Simulation summary

PBEsol+DMFT gives a phosphorus-on-arsenic substitution in Sc2CoAs in Amm2 (1 in 6) a maximum long-time d-shell magnetic moment in the paramagnetic phase of 0.281 μ_B and a largest instantaneous d-electron local moment of 1.443 μ_B.
PBEsol+DMFT gives Ti substituting for Y (6-fold site) in Y7FeI12 in R-3 (1 in 14) a maximum long-time d-shell magnetic moment in the paramagnetic phase of 2.960 μ_B and a largest instantaneous d-electron local moment of 3.052 μ_B.
PBEsol+DMFT gives the (11-20) face of SrRuAlO6 in P312 (10.0 Å film) a maximum long-time d-shell magnetic moment in the paramagnetic phase of 0.834 μ_B and a largest instantaneous d-electron local moment of 1.794 μ_B.
PBEsol+DMFT gives CaIrO3-type iron(III) oxide (-2.4% biaxial strain in the (001) plane) a maximum long-time d-shell magnetic moment in the paramagnetic phase of 4.719 μ_B and a largest instantaneous d-electron local moment of 4.745 μ_B.
PBEsol+DMFT predicts that FePd4Pt4 in C2/m has a maximum long-time d-shell magnetic moment in the paramagnetic phase of 2.928 μ_B and a largest instantaneous d-electron local moment of 3.058 μ_B.
PBEsol+DMFT predicts that TiIr2In in P4/mmm has a maximum long-time d-shell magnetic moment in the paramagnetic phase of 0.132 μ_B, a largest instantaneous d-electron local moment of 1.534 μ_B and a m*/m_band of 1.083.
PBEsol+DMFT gives HfCo8 in I4/mmm a maximum long-time d-shell magnetic moment in the paramagnetic phase of 0.703 μ_B, a largest instantaneous d-electron local moment of 1.575 μ_B and a m*/m_band of 2.115.
PBEsol+DMFT predicts that the (110) surface of Nb5Cr4Fe in P4/mmm (4.3 Å film) has a maximum long-time d-shell magnetic moment in the paramagnetic phase of 1.427 μ_B, a largest instantaneous d-electron local moment of 2.501 μ_B and a m*/m_band of 2.059.